First-principles data

crystal  method  remark  out-of-plane electronic dielectric constant of the film
monoclinic HfZrO₄(102̄)/α-Al(111) interface  r2SCAN+rVV10  this method missed its lab check  4.85
orthorhombic CaZrO₃(010)/fcc Au(100) interface  r2SCAN+rVV10  this method missed its lab check  4.23
trigonal GeO₂(101̄0)/α-Al(111) interface  r2SCAN+rVV10  this method missed its lab check  2.99